Computed values

| crystal | symmetry | method | result |
|---|---|---|---|
| cubic Co3 Mo1 | Pm3̄m | EAM (force field) | cell volume 49.29 Å³; number of formula units Z 1 |
| tetragonal Bi1 Ni1 O6 Sb1 | P4₂nm | r²SCAN+U | cell volume 213.8 Å³; number of formula units Z 2 |
| tetragonal Pt3 V1 Zn2 | P4/mmm | r²SCAN-L | cell volume (Z = 1) 86.79 Å³ |
| orthorhombic RhC₄N₂H₄Br₂ | Cmmm | rVV10 | cell volume (26 atoms) 332.5 Å³ |